| formula | space group | method | result |
|---|---|---|---|
| Am1 Cr1 O4 | I41/amd, no. 141 | r2SCAN+U | Cr–O nearest-neighbor distance 1.70 Å; Am–O nearest-neighbor distance 2.35 Å |
| Au1 Ca2 Ge1 | P4/mmm, no. 123 | r2SCAN | Ca–Au nearest-neighbor distance 3.13 Å; Ca–Ge nearest-neighbor distance 3.13 Å |
| Co6 Ge6 Tb1 | P6/mmm, no. 191 | r2SCAN | d_NN(Ge–Ge) 2.40 Å; Co–Ge nearest-neighbor distance 2.43 Å; Tb–Ge nearest-neighbor distance 2.69 Å |
| Pu1 Rb2 S4 U1 | P2/m, no. 10 | r2SCAN+rVV10 | U–S nearest-neighbor distance 2.81 Å; Pu–S nearest-neighbor distance 2.83 Å; Rb–S nearest-neighbor distance 3.31 Å |
| As3 Sc2 Zr1 | Pnma, no. 62 | r2SCAN | Sc–As nearest-neighbor distance 2.72 Å; Zr–As nearest-neighbor distance 2.72 Å |
| K3 Pr2 S6 Y1 | C2/m, no. 12 | r2SCAN+rVV10 | Y–S nearest-neighbor distance 2.78 Å; Pr–S nearest-neighbor distance 2.87 Å; K–S nearest-neighbor distance 3.17 Å |
| NaTlP2O6 | C2/c | r2SCAN | P–O nearest-neighbor distance 1.48 Å; Na–O nearest-neighbor distance 2.28 Å; Tl–O nearest-neighbor distance 2.81 Å |
| Au1 Cd2 Na3 O6 | C2/m, no. 12 | r2SCAN | Au–O nearest-neighbor distance 2.03 Å; Cd–O nearest-neighbor distance 2.30 Å; Na–O nearest-neighbor distance 2.34 Å |
| Ga1 In1 Se4 Tl2 | I-4, no. 82 | r2SCAN+rVV10 | Ga–Se nearest-neighbor distance 2.41 Å; In–Se nearest-neighbor distance 2.59 Å; Tl–Se nearest-neighbor distance 3.17 Å |
| Mg3 Rh1 Sr1 | P21/m, no. 11 | r2SCAN | Mg–Rh nearest-neighbor distance 2.61 Å; Sr–Rh nearest-neighbor distance 3.08 Å |
| Ag1 Rh1 Sr4 | C2/c, no. 15 | r2SCAN | Sr–Rh nearest-neighbor distance 3.07 Å; Sr–Ag nearest-neighbor distance 3.28 Å |
| Ba4 O6 Pt1 | R-3c, no. 167 | r2SCAN | Pt–O nearest-neighbor distance 2.09 Å; Ba–O nearest-neighbor distance 2.62 Å |
| Ca1 Na1 O12 Sc1 Si4 Zn1 | C2, no. 5 | r2SCAN | Si–O nearest-neighbor distance 1.59 Å; Sc–O nearest-neighbor distance 2.03 Å; Zn–O nearest-neighbor distance 2.04 Å; Ca–O nearest-neighbor distance 2.34 Å; Na–O nearest-neighbor distance 2.39 Å |
| Ga3 Ge2 Ir1 Zr3 | P-62m, no. 189 | r2SCAN | Ir–Ga nearest-neighbor distance 2.56 Å; Ga–Ge nearest-neighbor distance 2.61 Å; Zr–Ge nearest-neighbor distance 2.83 Å |
| Fe1 Np1 O6 Rb2 | Fm-3m, no. 225 | r2SCAN+U | Np–O nearest-neighbor distance 2.03 Å; Fe–O nearest-neighbor distance 2.07 Å; Rb–O nearest-neighbor distance 2.90 Å |
| Cu2 I3 Rb1 | Pnma, no. 62 | r2SCAN+rVV10 | d_NN(Cu–Cu) 2.58 Å; Cu–I nearest-neighbor distance 2.60 Å; Rb–I nearest-neighbor distance 3.61 Å |